With r2SCAN, we obtain for Sc3MnRh4 [#123] a Re(ε) at 633 nm of -5.2 and an imaginary part of the dielectric function at 633 nm of 13.
With r2SCAN, we obtain for BaLaAu2Zn2 [P-3m1] a Re(ε) at 633 nm of -13 and an imaginary part of the dielectric function at 633 nm of 10.
Calculations on CaLaAu10 [#47] with r2SCAN yield a Re(ε) at 633 nm of -8.6 and an imaginary part of the dielectric function at 633 nm of 11.
With r2SCAN, we obtain for Ag5InSn [P4/mmm] a Re(ε) at 633 nm of -13 and an imaginary part of the dielectric function at 633 nm of 9.4.
With r2SCAN, we obtain for Cu2AgAu [#225] a Re(ε) at 633 nm of -13 and an imaginary part of the dielectric function at 633 nm of 5.5.
With r2SCAN, we obtain for HfMnPt2 [#123] a Re(ε) at 633 nm of 4.6 and an imaginary part of the dielectric function at 633 nm of 17.
Calculations on HoAu2 [#139] with r2SCAN yield a Re(ε) at 633 nm of 2.5 and an imaginary part of the dielectric function at 633 nm of 24.
With r2SCAN, we obtain for AgGaAl4 [#11] a Re(ε) at 633 nm of -39 and an imaginary part of the dielectric function at 633 nm of 27.
With r2SCAN, we obtain for AgZn8 [I4/mmm] a Re(ε) at 633 nm of -34 and an imaginary part of the dielectric function at 633 nm of 12.
Calculations on CaB6 [Pm-3m] with r2SCAN yield a Re(ε) at 633 nm of 10 and an imaginary part of the dielectric function at 633 nm of 0.10.
Calculations on Ba3Pd8Pt [#166] with r2SCAN yield a Re(ε) at 633 nm of 0.70 and an imaginary part of the dielectric function at 633 nm of 19.
Calculations on YbMnGe [#62] with r2SCAN yield a Re(ε) at 633 nm of 9.5 and an imaginary part of the dielectric function at 633 nm of 20.
Calculations on Zn3Al [#47] with r2SCAN yield a Re(ε) at 633 nm of -27 and an imaginary part of the dielectric function at 633 nm of 8.8.
With r2SCAN, we obtain for Ca4RuGa [#15] a Re(ε) at 633 nm of -3.7 and an imaginary part of the dielectric function at 633 nm of 15.
With r2SCAN, we obtain for Ca3CuIn3Ge2 [P-62m] a Re(ε) at 633 nm of 6.3 and an imaginary part of the dielectric function at 633 nm of 34.
Calculations on MgCo2B6 [#71] with r2SCAN yield a Re(ε) at 633 nm of -1.4 and an imaginary part of the dielectric function at 633 nm of 21.